Computed values

low-temperature orthorhombic La2CuO4 (start: r²SCAN) was studied in G0W0@r2SCAN, where its smallest same-spin direct gap from G0W0 on top of r²SCAN equals 2.00 eV, its splitting between majority- and minority-spin conduction band minima in r²SCAN-based G0W0 equals 0.00 eV and its VBM spin splitting from G0W0 with an r2SCAN starting point equals 0.00 eV.